formula, symmetry, case, method, remark, result
intermetallic TiW3, "P4/mmm, tetragonal", "(001) surface, TiW termination above 2 W and, on the other side, 2 W termination above TiW", DFT (r2SCAN), -, γ_avg 3.69 J/m^2; mean tensile surface stress averaged over in-plane directions 1.6 N/m
scandium niobium carbide (ScNb4C4), "I4/m, tetragonal", -, DFT (r2SCAN), -, optical reflectivity R at 450 nm 48 %; optical reflectivity R at 550 nm 53 %; optical reflectivity R at 633 nm 52 %; optical reflectivity R at 650 nm 51 %
"Ga–Ge–Sb–Te glass (17 at.% Ga, 6 at.% Ge, 27 at.% Sb and 50 at.% Te)", -, -, r2SCAN+rVV10, a learned potential made the glass; this method failed its lab check; its conductivities tend to be low, κAF at 600 K 0.149 W m⁻¹ K⁻¹
zinc-blende SiGe, F-43m, "B on Si's site next to a vacancy of Si, an ordered alloy", hybrid DFT (HSE06), B_Si–v_Si(+1) can rearrange into a lower defect; B_Si–v_Si can rearrange into a lower defect, μ_spin(q = +1) 0 μB
Cs3VO2S2, Imm2, -, r2SCAN+rVV10, -, cell volume per atom 30.6 Å^3/atom
"Si–As–Se glass (37 at.% Si, 33 at.% As and 30 at.% Se)", -, -, r2SCAN+rVV10, a learned potential made the glass; this method failed its lab check; its conductivities tend to be low, κAF at 100 K 0.162 W m⁻¹ K⁻¹; κAF at 150 K 0.179 W m⁻¹ K⁻¹; κAF at 200 K 0.187 W m⁻¹ K⁻¹; κAF at 250 K 0.192 W m⁻¹ K⁻¹; κAF at 400 K 0.199 W m⁻¹ K⁻¹; κAF at 500 K 0.200 W m⁻¹ K⁻¹
La2SiO5, "C2/c, monoclinic", "(001) surface, La termination above O, from the bulk band edges", DFT (r2SCAN), -, surface electron affinity (EA) -0.06 eV
KI4Br, "P-1, triclinic", -, r2SCAN+rVV10, -, abs(CQ) for Br 221 MHz; highest Br NQR frequency 116 MHz
intermetallic Ca2Mg3Cu2, "Cmmm, orthorhombic", -, DFT (r2SCAN), -, elastic stiffness C11 53.8 GPa; elastic stiffness C12 32.9 GPa; elastic stiffness C13 34.8 GPa; elastic stiffness C22 64.5 GPa; elastic stiffness C23 24.2 GPa; elastic stiffness C33 45.3 GPa
ReAu5Bi3Sb3As6, "P-3, trigonal", (10-11) surface, DFT (r2SCAN), -, E_surf 0.37 J/m^2
Hf2CAs, "P6_3/mmc, hexagonal", +1% (0001) biaxial strain, DFT (PBEsol), -, average DOS within approximately ±0.2 eV of the Fermi level 0.522 states/eV per atom; E(ε) − E(0) 2.183 meV per atom; half-trace of the in-plane stress tensor (compression negative) 2.476 GPa
intermetallic CuAg2Zn, "Imm2, orthorhombic", -, DFT (r2SCAN), -, principal component of the electric field gradient at the copper site 1.23 ×10²¹ V/m²; η of the EFG at Cu 0.14; abs(CQ) for Cu 6.53 MHz; highest Cu NQR frequency 3.28 MHz; principal component of the electric field gradient at the zinc site 0.81 ×10²¹ V/m²; η of the EFG at Zn 0.22
thulium silver selenide (TmAgSe2), "P2_12_12_1, orthorhombic", "F substituting for Se, Wyckoff site 4a, x = 0.23, y = 0.58, z = 0.73", hybrid DFT (HSE06), 4f levels left out, ε(1+/1-) − Ev 1.75 eV; Ec − ε(1+/1-) 0.31 eV
Rb2SnTe2S, "P-1, triclinic", -, r2SCAN+rVV10, -, Rb 4p electron count per atom (filled states) 6.0; mean energy of the filled rubidium 4p states measured from the valence band edge -10.65 eV; Sn 5s electron count per atom (filled states) 1.3; mean energy of the filled tin 5s states measured from the valence band edge -7.73 eV; Sn 5p electron count per atom (filled states) 2.1; Te 5s electron count per atom (filled states) 1.8
neodymium gadolinium gold oxide (Nd2GdAuO6), "P-1, triclinic", -, DFT (r2SCAN), -, energy offset ΔE to the next same-spin valence band 0.11 eV
SiBaAlOx glass (Si:Ba:Al = 69:25:6), -, -, r2SCAN+rVV10, a learned potential made the glass, volumetric mass density 3.192 g cm⁻³; tensile modulus 53.192 GPa; mean number of nearest neighbours around a cation 4.792; mean bond length 2.083 Å; formation energy -3.100 eV atom⁻¹
ZnBe2Si3N6, Pm, -, DFT (r2SCAN), -, B0 230 GPa
intermetallic TiPd2, "I4/mmm, tetragonal", "uniaxial ε_[001] = -3%, ε⊥ = 0", DFT (PBEsol), -, wavenumber of the lowest-lying optical phonon at the Brillouin zone centre (negative if imaginary) 156.1 cm⁻¹
LaRh3 on AlP(001), -, -, r2SCAN with HSE06 band edges, this method failed its lab check, n-SBH 0.77 eV; p-SBH 1.48 eV
intermetallic Co2Pt3Ni2, "R3m, rhombohedral", -, DFT (PBEsol), -, E_f 0.03 eV atom⁻¹
strontium copper scandium sulfide (SrCuScS3), "Cmcm, orthorhombic", "La substituting for Sr, under the most favorable growth conditions for the defect", r2SCAN with HSE06 band edges, -, formation energy in the +1 charge state with the Fermi level at the valence band maximum -0.89 eV; formation energy in the 0 charge state with the Fermi level at the valence band maximum 0.96 eV
C32H26O6, "P-1, triclinic", -, r2SCAN+rVV10 shifted to the HSE06 gap, -, static refractive index n(0) 1.86; clamped-ion dielectric permittivity ε(∞) 3.45; refractive index at 589 nm 1.94; static electronic birefringence 0.426; Δn(589 nm) 0.499; Abbe's number 10
BaGe2P2, "P4_2mc, tetragonal", -, DFT (r2SCAN), -, calculated minimum direct band gap 0.96 eV
TaZnAl, Amm2, -, DFT (r2SCAN), -, density of states at the Fermi energy including spin-orbit interaction 0.18 per eV per atom; cohesive energy per atom with spin-orbit coupling (SOC) 4.52 eV atom⁻¹
K2CrCl5·H2O, "Pnma, orthorhombic", -, r2SCAN+U, -, B0 17 GPa
NaLaMgTeO6, "Pc, monoclinic", O vacancy, the study of a defect in HSE06 (with r2SCAN's lattice and size correction), -, donor level below the CBM (HSE06) 2.67 eV; distance of the deepest anion-vacancy transition level from the closest band edge in HSE06 2.30 eV
lanthanum copper antimonide (La3Cu3Sb4), "I-43d, cubic", Sb 3d5/2 photoelectron line, hybrid DFT (HSE06), -, VBM-referenced binding energy (BE) 524.53 eV
RuN2, Pnnm, -, DFT-LDA, -, average DOS within approximately ±0.4 eV of the Fermi level 0.528 states/eV per atom
K2TlGaSn4, Cc, temperature: 300, "derived from AMSET without the carriers' screening of phonons (r2SCAN's bands fitted to HSE06's, with spin-orbit coupling), and from the phonons' Boltzmann equation (r2SCAN)", -, peak p-type ZT at 600 K with the lattice thermal conductivity scaled from 300 K 2.16
B2 PbS, -, -, DFT (r2SCAN), -, Bader volume averaged over Pb sites 22.8 Å³; Bader volume averaged over S sites 25.3 Å³
strontium lanthanum phosphide (Sr3LaP3), "P2_13, cubic", hole-type charge carriers, HSE06 + SOC, -, Seebeck coefficient S at T = 300 K and doping concentration 1e+18 cm⁻³ 444 μV K⁻¹; Seebeck coefficient S at T = 300 K and doping concentration 1e+19 cm⁻³ 253 μV K⁻¹; Seebeck coefficient S at T = 300 K and doping concentration 1e+20 cm⁻³ 108 μV K⁻¹; Seebeck coefficient S at T = 300 K and doping concentration 1e+21 cm⁻³ 25 μV K⁻¹
Pb5I2F8, R3m, -, hybrid DFT (HSE06), -, clamped-ion dielectric permittivity ε(∞) 4.23; refractive index 2.06; birefringence 0.033; sub-bandgap reflectance 0.120; electronic dipole polarizability 36.9 Å³ per formula unit